Calculated properties

Within HSE06+TS (on r²SCAN+rVV10's structures), Na2Mg(SO3)2·2H2O in P-1, No. 2 (scheme: MBD-FI, parts: layers) (remark: unreliable with an alkali metal) is found to have an exfoliation energy per unit area (HSE06+TS-vdW) of 47.8 meV/Å².